Q: What does MACE-MPA-0 (machine-learned potential) give for Zr4PbSnBa2O12 in Amm2?
A: The volume of the conventional unit cell (40 atoms) is 613.2 Å³.

Q: What does r2SCAN+rVV10 give for BaSrC3 in P21/m?
A: The unit cell volume (10 atoms) is 186.5 Å³.

Q: What does PBEsol give for AlCuSr2 in R3m?
A: The unit cell volume (hexagonal axes, 12 atoms) is 394.3 Å³.

Task: estimate the r2SCAN+U+rVV10 result for delafossite CuFeO2 in R-3m.
Answer: unit-cell volume (hexagonal axes) 136.2 Å³ and number of atoms in the cell 12

Q: What does LAK give for ZnAgZr in P-6m2?
A: The cell volume (3 atoms) is 56.96 Å³.

Task: estimate the r2SCAN result for TaCs3Se2Po2 in Fmm2.
Answer: conventional cell volume 1514 Å³ and number of atoms in the cell 32

Q: What does r2SCAN+rVV10 give for Bi5In4Sr5 in P4nc?
A: The volume of the conventional unit cell is 930.7 Å³ and the number of atoms in the cell is 28.

Task: estimate the r2SCAN+rVV10 result for YCsFr2Br6 in Fm-3m.
Answer: conventional cell volume 1809 Å³ and number of formula units Z 4

Task: estimate the rev-vdW-DF2 result for CsTbCdSe3 in Cmcm.
Answer: volume of the unit cell (24 atoms) 747.8 Å³

Q: What does r2SCAN give for Pt3Y4Ca in I4/mcm?
A: The unit cell volume is 777.6 Å³ and the number of atoms in the cell is 32.

Q: What does r2SCAN give for In3Cu8Mg in R3m?
A: The unit cell volume (hexagonal axes, 36 atoms) is 519.1 Å³ and the volume per atom is 14.42 Å³.

Task: estimate the MACE-MPA-0 (machine-learned potential) result for Nb2NaKO6 in Pmm2.
Answer: volume of the conventional unit cell 134.2 Å³ and number of atoms in the cell 10

Task: estimate the PBEsol result for TiNbN2 in P4/nmm.
Answer: unit-cell volume 79.54 Å³ and number of atoms in the cell 8

Q: What does PET-MAD-S 1.6 (machine-learned potential) give for AgY2Cd in P4/mmm?
A: The unit-cell volume (4 atoms) is 99.78 Å³ and the volume per atom is 24.94 Å³.

Q: What does PET-OMat-S (machine-learned potential) give for Al3PtRu2 in P4/mmm?
A: The conventional cell volume (Z = 1) is 83.08 Å³.

Task: estimate the r2SCAN result for CoMnTiSi in F-43m.
Answer: unit cell volume (Z = 4) 183.0 Å³

Q: What does HISS give for BiHgCsF6 in P312?
A: The volume of the conventional unit cell (Z = 1) is 210.8 Å³.

Q: What does PBE give for LiGa3 in Pm-3m?
A: The cell volume V is 68.03 Å³, the number of atoms in the cell is 4 and the volume per atom is 17.01 Å³.

Q: What does r2SCAN+rVV10 give for HfY2S5 in Pnma?
A: The cell volume V (Z = 4) is 640.6 Å³.

Task: estimate the r2SCAN result for SrBa2Sb2 in P-3m1.
Answer: unit cell volume 215.4 Å³ and number of formula units Z 1

Task: estimate the PBEsol result for GaSb in P4/mmm.
Answer: unit-cell volume (2 atoms) 45.88 Å³

Q: What does LDA give for BiInRbH in P3m1?
A: The unit cell volume is 113.5 Å³ and the number of atoms in the cell is 4.

Task: estimate the r2SCAN result for MoWNbTa in I4/mmm.
Answer: unit cell volume (16 atoms) 267.5 Å³

Task: estimate the optB86b-vdW result for Ba2NiGe in R3m.
Answer: volume of the unit cell (hexagonal axes) 413.7 Å³ and number of atoms in the cell 12